At the HSE level, triclinic tin sulfide SnS6 (P-1) shows a calculated bandgap energy of 1.61 eV.
At the SevenNet-0 (machine-learned potential) level, trigonal diniobium carbide (P-3m1) ((10-10) biaxial strain, ε = +0.8%) shows a lowest q = 0 optical phonon frequency ν_opt (minus sign if imaginary) of 165.4 cm^-1.
At the r²SCAN level, tetragonal magnesium cadmium zinc telluride MgCdZn2Te4 (I-4) shows a mean atomic volume of 31.4 Å³/atom.
At the r²SCAN level, hexagonal lithium iodate (remark: signs depend on the cell's orientation) shows an ionic Pockels coefficient r33 of 4.86 pm/V, an ionic Pockels coefficient r51 of 2.75 pm/V, an ionic Pockels coefficient r13 of 2.81 pm/V and an ionic Pockels coefficient r41 of -0.82 pm/V.
At the r²SCAN level, tetragonal strontium aluminum oxide Sr2AlO4 (I4/mmm) shows a density of 4.91 g/cm3, an energy relative to competing phases of 60 meV atom⁻¹, an energy of cohesion of 5.56 eV/atom and a DOS(E_F) of 0.32 per eV per atom.
According to r²SCAN, orthorhombic Sc11Pd4Zn9 intermetallic (Cmmm) has a worst-axis ρ_0λ of 27.3 ×10⁻¹⁶ Ω m².
At the r2SCAN+rVV10 level, orthorhombic platinum indium sulfide PtIn10S10 (Pbam) shows a minimum In–S interatomic distance of 2.41 angstrom and a minimum Pt–In interatomic distance of 2.59 angstrom.
At the r²SCAN level, cubic HfFe4In intermetallic (F-43m) shows a Hf 5d PDOS at E_F (states/eV/Hf atom) of 0.93, a Fe 3d PDOS at E_F (states/eV/Fe atom) of 1.09, an In 5s PDOS at E_F (states/eV/In atom) of 0.024 and an In 5p PDOS at E_F (states/eV/In atom) of 0.40.
At the r²SCAN level, monoclinic CoGeS (P21) shows an E_above_hull of 20 meV atom⁻¹, an energy of cohesion of 4.21 eV/atom and a density of 6.33 g/cm3.
According to r2SCAN+U, the v_O[0] defect in triclinic nickel metavanadate (under O-rich conditions, 2i site with fractional coordinates 0.34, 0.17, 0.39) has a total moment difference (final − initial) of -2 μ_B.
At the r²SCAN level, tetragonal KNaGdNbO5 (P4/nmm) (temperature: 300 K) shows a lattice thermal conductivity along the a axis of 2.9 W m-1 K-1, a lattice thermal conductivity along [010] of 2.9 W m-1 K-1 and a κ_L,c of 1.9 W m-1 K-1.
According to r²SCAN, orthorhombic Ti2Ta3Al3 intermetallic (Pmmm) has an elastic stiffness C44 of 94.9 GPa, an elastic stiffness C55 of 127 GPa and an elastic stiffness C66 of 113 GPa.
According to r2SCAN+U+rVV10, orthorhombic chromium molybdenum oxide Cr2MoO8 (Cmm2) has a calculated hydrostatic deformation potential of the lowest direct gap (dE/d ln V) of 2.78 eV, a log-log slope of magnetic moment versus volume of -0.10 and a bulk modulus of 37.7 GPa.
According to r2SCAN+U, monoclinic Na2Cr(AsO4)(CO3) (P21/m) has a VB1–VB2 splitting in the spin channel of the VBM of 0.00 eV.
At the r2SCAN+rVV10 level, In2SbP (Cm) shows an electron effective mass along [010] of 0.031 m_e, a m_e* at 25° from [101] of 0.047 m_e and a m_e* at 10° from [10−1] of 0.048 m_e.
At the r²SCAN level, cubic samarium ruthenium germanide Sm3Ru4Ge13 (Pm-3n) shows a modulus of elasticity in shear of 60.4 GPa, a Young's modulus (Y) of 155 GPa, a ν of 0.28, a density of 8.07 g/cm3, a bulk modulus of 119 GPa and a Ranganathan–Ostoja-Starzewski anisotropy index of 0.00.
According to r2SCAN with HSE06 band edges, interstitial H in Ba2Mg3F10 (C2/m) has a transition level ε(−1/+1) measured from the VBM of 6.20 eV and a transition level ε(−1/+1) measured down from the CBM of 3.28 eV.
According to HSE, C16H18Br2N2NiO2S4 (P-1) has a calculated E_g^dir of 3.06 eV.
At the r2SCAN+U and HSE06 level, monoclinic calcium lanthanum cobalt oxide CaLa3Co2O8 (Cm) (remark: signs depend on the cell's orientation) shows a piezoelectric coefficient e11 of 0.33 C/m2, a piezoelectric coefficient e12 of -0.08 C/m2, a piezoelectric coefficient e13 of -0.01 C/m2, a piezoelectric coefficient e15 of 0.09 C/m2, a piezoelectric coefficient e24 of -0.14 C/m2 and a piezoelectric coefficient e26 of 0.13 C/m2.
According to r²SCAN, rhombohedral Y4Rh2Pt intermetallic (R-3m) has an average volume of yttrium atoms by Bader partitioning of 16.5 Å³, an average volume of rhodium atoms by Bader partitioning of 33.0 Å³ and an average volume of platinum atoms by Bader partitioning of 27.7 Å³.
According to r2SCAN+U shifted to the HSE06 gap, triclinic Zn9Mn3(PO4)8 (P-1) has a refractive index in the long-wavelength limit of 1.65, a high-frequency dielectric constant of 2.71, a n(589 nm) of 1.66, a long-wavelength birefringence of 0.034, a 589 nm birefringence of 0.036 and an Abbe coefficient of 65.
According to r²SCAN, trigonal potassium niobium selenide KNb6Se8 (P-3) has a bulk modulus B of 84 GPa.
According to r²SCAN, tetragonal germanium disulfide (I-42d) has a (s11 + s12) at T = 0 K of 57.2 1/TPa, an elastic compliance constant s13 at T = 0 K of -31.2 1/TPa and an elastic compliance constant s33 at T = 0 K of 56.8 1/TPa.
According to TASK, rhombohedral strontium indium phosphide SrIn2P2 (R-3m) has an electron effective mass of 0.14 m_e.
At the r2SCAN+rVV10 level, monoclinic cobalt platinum selenide Co3PtSe8 (C2/m) shows a minimum Co–Se interatomic distance of 2.36 angstrom and a minimum Pt–Se interatomic distance of 2.48 angstrom.
According to r²SCAN, Ti on Zr's site next to a vacancy of Zr in monoclinic ZrO2 (P21/c) (remark: the host may rearrange around Ti_Zr–v_Zr(0); Ti_Zr–v_Zr can rearrange into a lower defect; the host may rearrange around v_Zr(0); v_Zr can rearrange into a lower defect) has a binding energy for Ti_Zr[0] + V_Zr[0] -> (Ti_Zr-V_Zr)[0] (energy released on pairing) of 0.43 eV.
According to r2SCAN+rVV10, monoclinic Rb2Tl2GeO4 (P21/m) has an electron effective mass of 0.86 m_e.
According to r2SCAN + SOC, electrons in FeP3 (P-1) (remark: The undoped crystal's own electrons and holes change the coefficient by 10 μV/K or more up to 10¹⁸ per cm³ at 600 K and up to 10¹⁹ at 900 K, and the second set's often at heavier doping and lower temperature too. Those values hang on the gap, and on giving electrons and holes the same relaxation time. r2SCAN usually makes a gap too narrow) has a 900 K Seebeck coefficient when doped to 1e+18 carriers per cubic centimeter of -198 uV/K, a 900 K Seebeck coefficient when doped to 1e+19 carriers per cubic centimeter of -477 uV/K, a 900 K Seebeck coefficient when doped to 1e+20 carriers per cubic centimeter of -372 uV/K and a 900 K Seebeck coefficient when doped to 1e+21 carriers per cubic centimeter of -180 uV/K.
At the r²SCAN level, NaHP2O6 (C2/c) shows a valence-band separation E_v1 − E_v2 of 0.00 eV.
According to r²SCAN, orthorhombic PdCu5Al6 intermetallic (Cmmm) has a density of electronic states at ε_F of 0.19 per eV per atom.
According to r2SCAN+rVV10, orthorhombic Ca2GeSe4 (Pnma) has an elastic stiffness C11 of 45.5 GPa, an elastic stiffness C12 of 31.3 GPa, an elastic stiffness C13 of 26.0 GPa, an elastic stiffness C22 of 58.0 GPa, an elastic stiffness C23 of 30.3 GPa and an elastic stiffness C33 of 78.3 GPa.
According to r²SCAN, the (2-1-16) face of rhombohedral NdMg2SbO6 (R-3) (remark: 4f levels left out) has an E_vac − E_VBM of 5.40 eV.